According to r²SCAN, monoclinic Y<sub>6</sub>ZnS<sub>5</sub> [C2/m, monoclinic] has an E<sub>hull</sub> of 0.0 meV atom⁻¹, an atomization energy per atom of 5.38 eV/atom, a density of states at the Fermi level of 0.32 per eV per atom, a bare Sommerfeld coefficient of 9.1 mJ/(mol K²) and a ρ of 4.81 g/cm³. According to r2SCAN+rVV10, rhombohedral silicon monotelluride (SiTe) [R-3m, rhombohedral] has an E<sub>hull</sub> of 135 meV atom⁻¹, an atomization energy per atom of 3.61 eV/atom, a density of states at the Fermi level of 0.07 per eV per atom, a bare Sommerfeld coefficient of 0.32 mJ/(mol K²), a ρ of 5.00 g/cm³ and a DFT+SOC formation energy of 0.061 eV/atom. At the r²SCAN level, tetragonal GdU<sub>4</sub>N<sub>4</sub>S<sub>5</sub> [I4/mmm, tetragonal] shows an E<sub>hull</sub> of 5 meV atom⁻¹, an atomization energy per atom of 6.13 eV/atom, a density of states at the Fermi level of 0.58 per eV per atom, a bare Sommerfeld coefficient of 19.3 mJ/(mol K²), a ρ of 8.76 g/cm³ and a DFT+SOC formation energy of -1.896 eV/atom. According to r²SCAN, orthorhombic SrCoPdAl<sub>5</sub> [Imm2, orthorhombic] has an E<sub>hull</sub> of 58 meV atom⁻¹, an atomization energy per atom of 4.06 eV/atom, a density of states at the Fermi level of 0.47 per eV per atom, a bare Sommerfeld coefficient of 8.80 mJ/(mol K²) and a ρ of 4.43 g/cm³. According to r²SCAN, CrNi6Sn [P4/mmm] has an E<sub>hull</sub> of 30 meV atom⁻¹, an atomization energy per atom of 4.37 eV/atom, a density of states at the Fermi level of 0.80 per eV per atom, a bare Sommerfeld coefficient of 15.12 mJ/(mol K²), a ρ of 9.25 g/cm³ and a DFT+SOC formation energy of -0.037 eV/atom. At the r²SCAN level, orthorhombic Ni<sub>2</sub>Pt [Fmm2, orthorhombic] shows an E<sub>hull</sub> of 33 meV atom⁻¹, an atomization energy per atom of 5.07 eV/atom, a density of states at the Fermi level of 1.08 per eV per atom, a bare Sommerfeld coefficient of 7.65 mJ/(mol K²), a ρ of 13.99 g/cm³ and a DFT+SOC formation energy of -0.068 eV/atom. According to r²SCAN, trigonal Sr<sub>3</sub>RhTi<sub>2</sub>O<sub>9</sub> [P-3m1, trigonal] has an E<sub>hull</sub> of 0.0 meV atom⁻¹, an atomization energy per atom of 5.98 eV/atom, a density of states at the Fermi level of 0.27 per eV per atom, a bare Sommerfeld coefficient of 9.6 mJ/(mol K²) and a ρ of 5.61 g/cm³. At the r²SCAN level, cubic Hf<sub>6</sub>Os<sub>7</sub>Al<sub>16</sub> [Fm-3m, cubic] shows an E<sub>hull</sub> of 45 meV atom⁻¹, an atomization energy per atom of 5.85 eV/atom, a density of states at the Fermi level of 0.53 per eV per atom, a bare Sommerfeld coefficient of 36.5 mJ/(mol K²), a ρ of 10.21 g/cm³ and a DFT+SOC formation energy of -0.598 eV/atom. According to r²SCAN, monoclinic Ni<sub>2</sub>Pt<sub>3</sub>Zn<sub>4</sub> [C2/m, monoclinic] has an E<sub>hull</sub> of 88 meV atom⁻¹, an atomization energy per atom of 3.98 eV/atom, a density of states at the Fermi level of 0.42 per eV per atom, a bare Sommerfeld coefficient of 8.82 mJ/(mol K²), a ρ of 13.32 g/cm³ and a DFT+SOC formation energy of -0.379 eV/atom. At the r²SCAN level, tetragonal Hf<sub>3</sub>Rh<sub>2</sub>Cu [P4/mmm, tetragonal] shows an E<sub>hull</sub> of 52 meV atom⁻¹, an atomization energy per atom of 6.28 eV/atom, a density of states at the Fermi level of 0.68 per eV per atom, a bare Sommerfeld coefficient of 9.60 mJ/(mol K²), a ρ of 13.07 g/cm³ and a DFT+SOC formation energy of -0.643 eV/atom. At the r²SCAN level, Pt12Cu3Al [P4/mmm] shows an E<sub>hull</sub> of 12 meV atom⁻¹, an atomization energy per atom of 5.49 eV/atom, a density of states at the Fermi level of 0.80 per eV per atom, a bare Sommerfeld coefficient of 30.2 mJ/(mol K²), a ρ of 18.31 g/cm³ and a DFT+SOC formation energy of -0.260 eV/atom. According to r2SCAN+rVV10, trigonal FeWTe<sub>2</sub> [P3m1, trigonal] has an E<sub>hull</sub> of 170 meV atom⁻¹, an atomization energy per atom of 4.51 eV/atom, a density of states at the Fermi level of 0.011 per eV per atom, a bare Sommerfeld coefficient of 0.12 mJ/(mol K²), a ρ of 8.98 g/cm³ and a DFT+SOC formation energy of 0.097 eV/atom.